DFT results

- cadmium manganite (CdMn2O4) in #141: r2SCAN+U r2SCAN+U BTE phonon MFP at 50% thermal conductivity accumulation at room temperature 30.9 nm, four-phonon scattering fraction for heat-carrying modes at room temperature from the Boltzmann transport equation with r2SCAN+U 5.5 %